DFT results

formula & symmetry & system & functional & remark & transition level above valence band (0/-1) [eV] & transition level below conduction band (0/-1) [eV] \\
\hline
BaZnSnS$_{4}$ & Fdd2 & K replacing Ba, Wyck. 8a, frac. coords. 0 0 0.5 & r2SCAN+rVV10 with HSE06 band edges & further charges may be stable & 0.60 & 2.81 \\